Calculated properties

Q: What does r2SCAN meta-GGA give for BaSrPdSi3 (space group Fmmm)?
A: The average volume per atom is 24.6 Å^3/atom.

Q: What does r2SCAN meta-GGA give for ZnMo2O7 (space group P21)?
A: The Fröhlich α (holes) is 6.51 and the average longitudinal optical (LO) phonon energy is 45 meV.

Q: What does DD-RSH-CAM give for the hydrogen interstitial (H_i) in ordered ZnSe0.5S0.5 (space group R3m)?
A: The ε(+1/-1) − E_v is 2.13 eV and the E_c − ε(+1/-1) is 1.11 eV.

Task: estimate the r2SCAN meta-GGA result for MgPtIn5 (space group P4/mmm).
Answer: interband ε_2 at 0.5 eV 129, interband ε_2 at 0.75 eV 98, interband ε_2 at 1 eV 62, interband ε_2 at 1.25 eV 49, interband ε_2 at 1.5 eV 40 and interband ε_2 at 2 eV 21